1. HfIn2Al (I-4m2): OFR2 cell volume V (Z = 2) 160.2 Å³
2. cubic Co$_{21}$Cd$_2$B$_6$ (Fm$\bar{3}$m): DFT-PBE conventional cell volume (116 atoms) 1187 Å³, volume per atom 10.23 Å³
3. RuRh (P-6m2): DFT-PBE unit cell volume (2 atoms) 27.80 Å³
4. zinc-blende GaBi: revPBE conventional cell volume (Z = 4) 274.3 Å³
5. monoclinic NaLiPr$_2$Te$_4$ (P2/m): r2SCAN+rVV10 cell volume V 256.2 Å³, number of formula units Z 1
6. orthorhombic Ta$_2$MnCo$_3$Ir$_2$ (Fmmm): DFT (r2SCAN) unit cell volume (32 atoms) 430.4 Å³
7. orthorhombic Mg$_5$Au$_6$Zn (Immm): DFT (r2SCAN) volume of the unit cell (24 atoms) 411.8 Å³, volume per atom 17.16 Å³
8. D024 TiPd$_3$ (P6$_3$/mmc): PBE+D3 cell volume 232.5 Å³, number of formula units Z 4, volume per atom 14.53 Å³
9. tetragonal TiTa$_2$NbC$_4$ (I$\bar{4}$m2): DFT (r2SCAN) cell volume V 174.7 Å³, number of atoms in the cell 16
10. LiAl7Ta16O48 (Fmmm): DFT (r2SCAN) cell volume V (288 atoms) 3105 Å³
11. tetragonal Sr$_2$MnCoO$_6$ (P4/mmm): SevenNet-0 (machine-learned potential) volume of the conventional unit cell (10 atoms) 116.6 Å³
12. rhombohedral Ti$_3$Mo$_4$C$_7$ (R$\bar{3}$m): DFT (r2SCAN) cell volume (hexagonal axes) 423.8 Å³, number of atoms in the cell 42
13. orthorhombic Sm$_3$FeO$_6$ (Cmc2$_1$): r2SCAN+U volume of the unit cell (40 atoms) 573.2 Å³, volume per atom 14.33 Å³
14. rhombohedral CdZnSe$_2$ (R3m): CHGNet 0.3.0 (machine-learned potential) cell volume V (hexagonal axes) 319.2 Å³, number of formula units Z 3
15. ScAl2N3 (P3m1): AM05 cell volume (Z = 1) 70.65 Å³
16. orthorhombic ordered Mg$_{0.25}$Cd$_{0.75}$ZrBi (Amm2): r2SCAN-L unit cell volume (24 atoms) 607.6 Å³
17. Ag: r2SCAN+rVV10 cell volume 68.05 Å³, number of atoms in the cell 4, volume per atom 17.01 Å³
18. Li2PbNb2O7 (I4/mmm): DFT (LDA) unit-cell volume (24 atoms) 274.3 Å³
19. TiNbAlC (P-3m1): PET-OMat-S (machine-learned potential) volume of the unit cell (16 atoms) 230.5 Å³
20. triclinic Zr$_4$Cd$_2$O (P$\bar{1}$): DFT-PBEsol cell volume V (7 atoms) 131.9 Å³
21. tetragonal Ge$_5$Sn (I$\bar{4}$m2): DFT-PBEsol unit-cell volume (12 atoms) 297.4 Å³, volume per atom 24.78 Å³
22. Bi2O2Te (I4/mmm): DFT (r2SCAN) unit cell volume (Z = 2) 203.5 Å³
23. BeHg2ZnSeTe3 (Pm): hybrid DFT (HSE06) volume of the conventional unit cell 228.7 Å³, number of formula units Z 1
24. TiCuAl2 (I-4m2): HSEsol volume of the conventional unit cell 116.2 Å³, number of atoms in the cell 8